Simulation summary

Q: What does r²SCAN, with a core hole give for Ho3Mg2Sb4 (space group R-3m) (element: Mg)?
A: The site-averaged magnesium 2p3/2 XPS binding energy calculated with a core hole is 51.05 eV and the range of Mg 2p3/2 core-level binding energies across sites is 0.00 eV.